Computed values

| compound | symmetry | system | functional | relative coherence contribution to the lattice thermal conductivity at 300 K (BTE, r2SCAN, one element's mass changed) [%] | four-phonon scattering fraction for heat-carrying modes at 300 K from the Boltzmann transport equation with r2SCAN and an altered atomic mass for one element [%] | phonon mean free path at 50% cumulative lattice thermal conductivity at 300 K (BTE, r2SCAN, one element's mass changed) [nm] | κph,a (300 K, r2SCAN BTE, modified mass for one atomic species) [W/(m·K)] | κL along b at 300 K (r2SCAN, phonon BTE, modified mass for one element) [W/(m·K)] | κL along c at 300 K (r2SCAN BTE, mass of one atomic species changed) [W/(m·K)] |
|---|---|---|---|---|---|---|---|---|---|
| AgGaTe2 | I-42d | temperature: 300, mass of: Ag, mass: 6.9 | Boltzmann equation in r2SCAN, with Ag's mass set to 6.9 | 1.92 | 23.0 | 55.3 | 4.17 | 4.17 | 3.89 |
| CdAsP | Pna21 | temperature: 300, mass of: Cd, mass: 65.4 | Boltzmann equation in r2SCAN, with Cd's mass set to 65.4 | 0.95 | 9.1 | 199.6 | 7.65 | 8.33 | 8.85 |
| GaAl3O6 | R3 | temperature: 300, grain: 20, mass of: Ga, mass: 27.0 | Boltzmann equation in r2SCAN, with Ga's mass set to 27 | 2.19 | 3.1 | 49.1 | 26.16 | 26.16 | 27.36 |
| pyrochlore Y2Pt2O7 | - | temperature: 300, mass of: Y, mass: 138.9 | Boltzmann equation in r2SCAN, with Y's mass set to 138.9 | 2.00 | 5.0 | 201.5 | 18.93 | 18.93 | 18.93 |